rhombohedral CaSb (#160) | DFT (r2SCAN) | theoretical energy gap between occupied and unoccupied states 0.000 eV
D019 AlTi3, Rh_{Al} defect, 1 in 6 | r2SCAN+SOC | theoretical energy gap between occupied and unoccupied states 0.000 eV
MgV2P2O10 (C2/m), neutral P interstitial, 30-atom cell | r2SCAN0 | theoretical energy gap between occupied and unoccupied states 0.000 eV | cell spin magnetic moment 7 Bohr magnetons | largest atomic spin magnetic moment 2.296 Bohr magnetons
tetragonal Sn2CdBeAs4 (#121), v_{Be} (q = 0) defect, 32-atom cell | vdW-DF3-opt2 | theoretical energy gap between occupied and unoccupied states 0.000 eV
monoclinic HgCd5Se6 (#8), Cu_{Cd} defect (site 4 of 5), 1 in 15 | DFT (PBEsol) | theoretical energy gap between occupied and unoccupied states 0.000 eV
hexagonal ordered GaSe0.75S0.25 (#187), Ga_{Se} (q = 0) defect (site 3 of 3), 48-atom cell | rVV10 (remark: doubtful: the moment doesn't fit the electron count, so bands are partly filled on this k-mesh) | theoretical energy gap between occupied and unoccupied states 0.000 eV
tetragonal HgGeSb2 (#122), B_{Ge} defect, 25% B | BEEF-vdW | theoretical energy gap between occupied and unoccupied states 0.000 eV
trigonal NbLiO3, La_{Nb} defect, 1 in 8 | mBEEF | theoretical energy gap between occupied and unoccupied states 1.085 eV
In7GaSe5S3 (P3m1), Al substituting for In (site 1 of 7), 4.76% Al | rVV10 | theoretical energy gap between occupied and unoccupied states 0.121 eV
CdHg3Zn4S8 (P3m1), Ga substituting for Zn (site 2 of 4), 1 in 12 | DFT (PBEsol) | theoretical energy gap between occupied and unoccupied states 0.000 eV
juangodoyite CuNa2C2O6 | hybrid DFT (HSE06) | theoretical energy gap between occupied and unoccupied states 3.740 eV | largest atomic spin magnetic moment 0.718 Bohr magnetons
tetragonal AlAgTe2 (#122), Ge_{Te} defect, 1 in 16 | DD-RSH-CAM | theoretical energy gap between occupied and unoccupied states 1.206 eV
chalcopyrite ZnGeAs2, Te_{Ge} defect, 1 in 8 | DFT (r2SCAN) | theoretical energy gap between occupied and unoccupied states 0.000 eV
rhombohedral PbCaNa2Cl6 (#146), S_{Cl} defect (site 2 of 2), 1 in 18 | DD-r2SCANH | theoretical energy gap between occupied and unoccupied states 3.858 eV | cell spin magnetic moment 1 Bohr magnetons | largest atomic spin magnetic moment 0.538 Bohr magnetons
Ga3B4P7 (I-4m2), Ge substituting for Ga (site 2 of 2), 16.7% Ge | PBEsol+D3(BJ) | theoretical energy gap between occupied and unoccupied states 0.000 eV
hexagonal Ca3Ba3As2P4 (#189), Lu_{Ba} defect, 16.7% Lu | hybrid DFT (HSE06) | theoretical energy gap between occupied and unoccupied states 0.000 eV
Mo4SSe2Te5 (P3m1), neutral Se vacancy (site 2 of 2), 36-atom cell | HISS | theoretical energy gap between occupied and unoccupied states 0.000 eV
rhombohedral ordered Sn0.2Ge0.2Si0.6 (#166), Bi_{Sn} defect, 1 in 6 | optPBE-vdW | theoretical energy gap between occupied and unoccupied states 0.000 eV
monoclinic Fe2P2O7 (#14), Cu_{i} (q = 0) defect, 44-atom cell | DFT (PBEsol) | theoretical energy gap between occupied and unoccupied states 0.000 eV
AuGaTe2 (P1), I substituting for Te (site 1 of 4), 1 in 12 | rev-vdW-DF2 | theoretical energy gap between occupied and unoccupied states 0.000 eV
trigonal AlGa5N2As4 (#156), Ga_{As} (q = 0) defect (site 3 of 4), 48-atom cell | hybrid DFT (HSE06) | theoretical energy gap between occupied and unoccupied states 0.000 eV
IrIn2BiO8 (Cmmm), neutral O vacancy (next to 1 Bi, 1 In and 1 Ir), 24-atom cell | r2SCANh (remark: not the ground state) | theoretical energy gap between occupied and unoccupied states 1.010 eV | cell spin magnetic moment 4 Bohr magnetons | largest atomic spin magnetic moment 0.980 Bohr magnetons
orthorhombic ordered Sn0.125Si0.875 (#25), Al_{Si} defect (site 4 of 7), 1 in 28 | DFT (r2SCAN) | theoretical energy gap between occupied and unoccupied states 0.000 eV
tetragonal TaP (#109), Nb_{Ta} defect, 25% Nb | BEEF-vdW | theoretical energy gap between occupied and unoccupied states 0.000 eV
As4Se3 (R-3m), Ge substituting for As (3-fold site), 1 in 16 | DFT (LDA) | theoretical energy gap between occupied and unoccupied states 0.000 eV
MgCd2SnO4 (Amm2), neutral Cd-on-Mg antisite, 32-atom cell | HSE06+D3(BJ) | theoretical energy gap between occupied and unoccupied states 1.265 eV
InAl2NP2 (Imm2), neutral Al vacancy, 30-atom cell | DFT (r2SCAN) | theoretical energy gap between occupied and unoccupied states 0.181 eV | theoretical largest energy gap near the Fermi level 0.209 eV
monoclinic Pt3TiSSe7 (#8), Rh_{Pt} defect (site 3 of 3), 1 in 6 | DFT (LDA) | theoretical energy gap between occupied and unoccupied states 0.000 eV
triclinic As2Te3 (#2), Bi_{As} defect, 1 in 18 | HSE06+D3(BJ) (remark: doubtful) | theoretical energy gap between occupied and unoccupied states 0.167 eV
monoclinic Sn4Ge2S3Te3 (#6), Sb_{Te} defect (next to 6 Sn), 1 in 6 | hybrid DFT (HSE06) (remark: doubtful: the cell isn't fully relaxed) | theoretical energy gap between occupied and unoccupied states 0.000 eV
rhombohedral ZnCd5Te6 (#146), Sb_{Te} defect (site 3 of 4), 1 in 12 | B3LYP | theoretical energy gap between occupied and unoccupied states 0.000 eV
monoclinic SnCdAg2Se4 (#6), In_{Cd} defect, 1 in 4 | vdW-DF2 | theoretical energy gap between occupied and unoccupied states 0.000 eV